DFT results

With r²SCAN, we obtain for CsCl-type YCd a perceptual lightness L* of 75, an a* value of -1, a b* coordinate in CIELAB colour space of 2 and a C* (CIELAB color) of 3. Calculations on BaPtGa in P213 with r²SCAN yield a perceptual lightness L* of 73, an a* value of -8, a b* coordinate in CIELAB colour space of 3 and a C* (CIELAB color) of 9. Calculations on Sr2Au3Al4Sn in P-4m2, #115 with r²SCAN yield a perceptual lightness L* of 79, an a* value of 3, a b* coordinate in CIELAB colour space of 4 and a C* (CIELAB color) of 5. With r²SCAN, we obtain for ScNiRuSi2 in I-4m2 a perceptual lightness L* of 75, an a* value of 10, a b* coordinate in CIELAB colour space of 5 and a C* (CIELAB color) of 12.